Calculated properties

Compound; Space group; System; Method; Remark; Result
MgAl2TiO6; R3; F on O's site, site 9b at 0.06 0.7 0.28, in the growth that favours it most; r2SCAN with HSE06 band edges; further charges may be stable; E_f(q = +1, EF = E_VBM) -3.17 eV
rhombohedral Cs2NaGa3F12; R-3m; -; r2SCAN + SOC; -; "energy separation of the spin-split valence bands 0.00 meV; VB spin-splitting coefficient α 0.00 eV Å; conduction-band spin splitting 0.00 meV; spin-splitting parameter α of the conduction band 0.00 eV Å"
orthorhombic Ca8Si11; Imm2; -; DFT-r2SCAN; -; "Re(ε) at 633 nm 6.7; absorptive part ε2 of the complex permittivity for 633 nm light 11"
tetragonal CoIrPt6; I4/mmm; -; DFT-r2SCAN; -; "Drude plasma frequency 4.55 eV; Fermi velocity vF (rms) 3.96 ×10⁵ m/s; figure of merit ρ0λ 10.4 ×10⁻¹⁶ Ω m²; minimum plasma energy ħω_p 2.43 eV; maximum plasma frequency 5.30 eV; figure of merit ρλ along the optimal transport axis 7.90 ×10⁻¹⁶ Ω m²"
monoclinic Sn2P2Se6; P21/c; O on the Se site (O_Se), at (0.1, 0.19, 0.94) on a 4e lattice site; DFT-HSE06; -; "ε(0/2-) − Ev 1.55 eV; Ec − ε(0/2-) 0.16 eV"
trigonal TiSnS2Se2; P-3m1; neutral Ti monovacancy (V_Ti), 54-site supercell; r2SCAN+D3(BJ); -; "mean radial displacement of the defect's first coordination shell (positive outward) 0.097 Å; largest displacement of a host atom 0.141 Å"
orthorhombic In3Ga2P2As3; Imm2; (010) in-plane biaxial strain of -3.6%; DFT-r2SCAN; -; "E_strain 29.25 meV/atom; mean in-plane stress σ∥ (positive = tensile) -5.268 GPa"
TmBi2O4Br; P4/mmm; at 300 K; DFT-r2SCAN; -; "κph 6.4 W/mK; monoisotopic lattice thermal conductivity 6.4 W/mK; phonon thermal conductivity for a grain size of 100 nm 4.5 W/mK; phononic thermal diffusivity 3.1 mm²/s; ρc_v 2.07 MJ/(m³ K); Cv-weighted anharmonic phonon linewidth as % of frequency 2.9"
tetragonal RbMnTe2; I-4m2; -; r2SCAN+rVV10; -; "Mn quadrupolar coupling constant CQ (absolute value) 6.92 MHz; maximum manganese nuclear quadrupole resonance (NQR) frequency 2.08 MHz; electric field gradient Vzz at Te -5.09 ×10²¹ V/m²; electric field gradient asymmetry η at the tellurium nucleus 0.44"
tetragonal Ni3InTe2; I4/mmm; -; DFT-r2SCAN; -; "interband part of Im ε(ω) at a photon energy of 3 eV 10; interband part of Im ε(ω) at a photon energy of 5 eV 6.3"
triclinic BaSb2F12; P-1; hole transport; r2SCAN + SOC; The holes are so heavy that they may hop rather than move in bands, which the calculation assumes; "thermopower S with 1e+18 carriers/cm³ at 300 K 836 μV/K; thermopower S with 1e+19 carriers/cm³ at 300 K 637 μV/K; thermopower S with 1e+20 carriers/cm³ at 300 K 439 μV/K; thermopower S with 1e+21 carriers/cm³ at 300 K 240 μV/K"
hexagonal EuCu5; P6/mmm; -; DFT-PBEsol; -; "Drude plasma energy ħω_p in the majority-spin channel 2.9 eV; N(EF) for majority spin 0.37 per eV per atom; electron-phonon coupling strength in the majority-spin channel 0.16; transport e-ph coupling strength of majority-spin electrons 0.18; minority-spin plasma energy 3.7 eV; minority-spin density of states at the Fermi level 0.25 per eV per atom"
PbSiO4; P2221; -; DFT-HSE06; -; cell volume per atom 18.5 A^3/atom
orthorhombic Ti2VB2; Immm; -; DFT-r2SCAN; -; "absorption cross section per particle volume (C_abs/V) for a small sphere immersed in water, 400 to 700 nm 13 μm²/μm³; absorption cross section per particle volume (C_abs/V) for a small sphere immersed in water, 700 to 1350 nm 5.6 μm²/μm³"
Ca2GdBiO6; R3; -; DFT-r2SCAN; -; "fully spin-polarised energy range at the top of the valence band 0.22 eV; spin splitting between the conduction band edges 0.08 eV"
monoclinic ordered Hf0.5Ti0.5S2; C2/m; hole transport; HSE06 + SOC; -; "maximum power factor divided by relaxation time at 300 K 15 ×10¹⁰ W/(m K² s); maximum power factor divided by relaxation time at 600 K 39 ×10¹⁰ W/(m K² s); maximum power factor divided by relaxation time at 900 K 69 ×10¹⁰ W/(m K² s)"